| Compound | Space group | Theory | Result |
|---|---|---|---|
| SrRh2P2 | I4/mmm | DFT (PBEsol) | cell volume V (Z = 2) 178.3 Å³ |
| PbSi7C8 | R3m | DFT (PBEsol) | unit-cell volume (hexagonal axes) 537.4 Å³; number of formula units Z 3 |
| Cu$_{4}$F$_{12}$La | Immm, #71 | r2SCAN meta-GGA | unit cell volume 462.1 Å³; number of atoms in the cell 34 |
| Cu$_{8}$In$_{3}$Ni$_{4}$Sn | I4mm, #107 | DFT (PBEsol) | unit-cell volume (Z = 2) 423.0 Å³ |